Simulation summary

[HSE06 hybrid DFT] zirconium disulfide in R-3m, Al substitutional on Zr (Al_Zr): (+1/-1) defect level above the top of the valence band = 0.42 eV, (+1/-1) defect level below the bottom of the conduction band = 1.21 eV
[r2SCAN with HSE06 band edges] lanthanum rhodate in Pnma, F substitutional on O (F_O), site 8d at 0.2 0.55 0.7 (remark: further charges may be stable): (+1/0) defect level above the top of the valence band = 1.58 eV, (+1/0) defect level below the bottom of the conduction band = 0.56 eV
[r2SCAN+rVV10 with HSE06 band edges] tin telluride in Pnma, vacancy on the Sn sublattice (V_Sn): (0/-1) defect level above the top of the valence band = 0.00 eV, (0/-1) defect level below the bottom of the conduction band = 0.46 eV, (-1/-2) defect level above the top of the valence band = 0.01 eV, (-1/-2) defect level below the bottom of the conduction band = 0.46 eV
[r2SCAN+rVV10 with HSE06 band edges] K2AgAs3Se6 in P21/c, Sn substitutional on As (Sn_As), site 4e at 0.39 0.17 0.51: (+1/0) defect level above the top of the valence band = 0.34 eV, (+1/0) defect level below the bottom of the conduction band = 1.80 eV, (0/-1) defect level above the top of the valence band = 0.70 eV, (0/-1) defect level below the bottom of the conduction band = 1.44 eV
[r2SCAN with HSE06 band edges] VRuAs in F-43m, Si substitutional on As (Si_As): (0/-1) defect level above the top of the valence band = 0.01 eV, (0/-1) defect level below the bottom of the conduction band = 1.16 eV
[r2SCAN+rVV10 with HSE06 band edges] BiScTe3 in R3m, Pb substitutional on Bi (Pb_Bi): (0/-1) defect level above the top of the valence band = 0.01 eV, (0/-1) defect level below the bottom of the conduction band = 1.28 eV
[r2SCAN with HSE06 band edges] AgCu2PSe4 in I-42m, N on Se's site: (0/-1) defect level above the top of the valence band = 0.04 eV, (0/-1) defect level below the bottom of the conduction band = 1.21 eV
[HSE06 hybrid DFT] AgGa2AsSe2 in I-4m2, H at an interstitial site (H_i): (+1/0) defect level above the top of the valence band = 0.90 eV, (+1/0) defect level below the bottom of the conduction band = 0.01 eV
[r2SCAN meta-GGA] corundum (alumina), H-O pair (H_i–O_i): (+2/+1) defect level above the top of the valence band = 0.03 eV, (+1/-1) defect level above the top of the valence band = 2.70 eV
[r2SCAN with HSE06 band edges] RhSbAs in P21/c, vacancy on the As sublattice (V_As): (0/-1) defect level above the top of the valence band = 0.01 eV, (0/-1) defect level below the bottom of the conduction band = 0.58 eV
[HSE06 hybrid DFT] palladium tetrafluoride in Fdd2, H at an interstitial site (H_i): (+1/0) defect level above the top of the valence band = 1.25 eV, (+1/0) defect level below the bottom of the conduction band = 1.73 eV
[DD-RSH-CAM] BaAl2O(BO3)2 in R32, O vacancy, site 18f at 0.03 0.57 0.93: (+2/0) defect level above the top of the valence band = 4.79 eV, (+2/0) defect level below the bottom of the conduction band = 4.45 eV, (0/-1) defect level above the top of the valence band = 8.38 eV, (0/-1) defect level below the bottom of the conduction band = 0.87 eV
[DD-RSH-CAM] K4ZnAs2 in R-3m, rhombohedral, K-on-Zn antisite defect: (0/-1) defect level above the top of the valence band = 1.93 eV, (0/-1) defect level below the bottom of the conduction band = 0.14 eV
[HSE06 hybrid DFT] Mg2Zn3SeS4 in I-4m2, H at an interstitial site (H_i): (+1/-1) defect level above the top of the valence band = 2.14 eV, (+1/-1) defect level below the bottom of the conduction band = 1.39 eV
[r2SCAN with HSE06 band edges] Cd2BeO3 in Cmc21, Li substitutional on Cd (Li_Cd): (0/-1) defect level above the top of the valence band = 0.71 eV, (0/-1) defect level below the bottom of the conduction band = 1.44 eV
[r2SCAN with HSE06 band edges] tetragonal yttrium oxyfluoride, Mg substitutional on Y (Mg_Y) (remark: further charges may be stable): (0/-1) defect level above the top of the valence band = 1.40 eV, (0/-1) defect level below the bottom of the conduction band = 5.24 eV
[r2SCAN+rVV10 with HSE06 band edges] chalcopyrite In0.5Al0.5As, Mg substitutional on Al (Mg_Al): (0/-1) defect level above the top of the valence band = 0.04 eV, (0/-1) defect level below the bottom of the conduction band = 1.60 eV
[r2SCAN meta-GGA] germanium, Bi-Bi pair (Bi_Ge–Bi_Ge): (+2/0) defect level above the top of the valence band = 0.28 eV
[HSE06 hybrid DFT] BaIn2O4 in P21/c, N substitutional on O (N_O), site 4e at 0.46 0.6 0.19: (+3/+2) defect level above the top of the valence band = 1.21 eV, (+3/+2) defect level below the bottom of the conduction band = 1.57 eV, (0/-1) defect level above the top of the valence band = 1.62 eV, (0/-1) defect level below the bottom of the conduction band = 1.16 eV
[r2SCAN with HSE06 band edges] Zn2AlO2N in Cmc21, Co substitutional on Zn (Co_Zn) (remark: further charges may be stable): (+2/+1) defect level above the top of the valence band = 0.12 eV, (+2/+1) defect level below the bottom of the conduction band = 3.19 eV, (+1/0) defect level above the top of the valence band = 1.28 eV, (+1/0) defect level below the bottom of the conduction band = 2.03 eV
[r2SCAN+rVV10 with HSE06 band edges] ordered Mg0.5Hg0.5Se in P-4m2, Li substitutional on Hg (Li_Hg): (+1/-1) defect level above the top of the valence band = 0.22 eV, (+1/-1) defect level below the bottom of the conduction band = 1.29 eV
[r2SCAN with HSE06 band edges] Sr2ZnPdO5 in Cmc21, Zn antisite on the Pd site (Zn_Pd) (remark: further charges may be stable): (-1/-2) defect level above the top of the valence band = 0.77 eV, (-1/-2) defect level below the bottom of the conduction band = 1.15 eV
[HSE06 hybrid DFT] ordered inverse spinel zinc orthostannate in P4122, Sn antisite on the Zn site (Sn_Zn), site 4a at 0 0.22 0 (remark: further charges may be stable): (+2/+1) defect level above the top of the valence band = 3.21 eV, (+2/+1) defect level below the bottom of the conduction band = 0.11 eV, (+1/0) defect level above the top of the valence band = 3.29 eV, (+1/0) defect level below the bottom of the conduction band = 0.03 eV
[HSE06 hybrid DFT] Y4Ga2O9 in P21/c, Si substitutional on Ga (Si_Ga), site 4e at 0.45 0.17 0.12: (+1/-1) defect level above the top of the valence band = 4.25 eV, (+1/-1) defect level below the bottom of the conduction band = 1.09 eV
[HSE06 hybrid DFT] m-hafnium oxide, La-S pair (La_Hf–S_O) (remark: a level of La_Hf–S_O may be missing): (+1/-1) defect level above the top of the valence band = 2.30 eV, (+1/-1) defect level below the bottom of the conduction band = 3.39 eV
[DD-RSH-CAM] Mg2ZnSe2S in Cmc21, Se antisite on the S site (Se_S): (+1/0) defect level above the top of the valence band = 0.09 eV, (+1/0) defect level below the bottom of the conduction band = 4.30 eV
[r2SCAN meta-GGA] ordered Hf0.5Zr0.5O2 in Pc, Sr-Ta pair (Sr_Hf–Ta_Hf), an ordered alloy (remark: the host may rearrange around Sr_Hf–Ta_Hf(+1)): (+1/-1) defect level above the top of the valence band = 0.26 eV
[DD-RSH-CAM] 4H-silicon carbide, Ni at an interstitial site (Ni_i) (remark: further charges may be stable): (+2/+1) defect level above the top of the valence band = 1.38 eV, (+2/+1) defect level below the bottom of the conduction band = 1.98 eV, (+1/0) defect level above the top of the valence band = 1.71 eV, (+1/0) defect level below the bottom of the conduction band = 1.65 eV
[r2SCAN with HSE06 band edges] TlPt2Se3 in P-3m1, P on Se's site: (+1/0) defect level above the top of the valence band = 0.06 eV, (+1/0) defect level below the bottom of the conduction band = 0.93 eV, (0/-1) defect level above the top of the valence band = 0.39 eV, (0/-1) defect level below the bottom of the conduction band = 0.60 eV
[HSE06 hybrid DFT] TeOF2 in P21, F on O's site, site 2a at 0.2 0.54 0.94 (remark: further charges may be stable): (+1/-1) defect level above the top of the valence band = 3.64 eV, (+1/-1) defect level below the bottom of the conduction band = 2.05 eV
[HSE06 hybrid DFT] alpha-magnesium sulfate, Sc substitutional on Mg (Sc_Mg): (+1/0) defect level above the top of the valence band = 5.30 eV, (+1/0) defect level below the bottom of the conduction band = 2.49 eV, (0/-1) defect level above the top of the valence band = 5.56 eV, (0/-1) defect level below the bottom of the conduction band = 2.23 eV, (-1/-3) defect level above the top of the valence band = 7.32 eV, (-1/-3) defect level below the bottom of the conduction band = 0.47 eV
[DD-RSH-CAM] MgSnN2 in I-42d, interstitial H: (+1/0) defect level above the top of the valence band = 2.55 eV, (+1/0) defect level below the bottom of the conduction band = 0.03 eV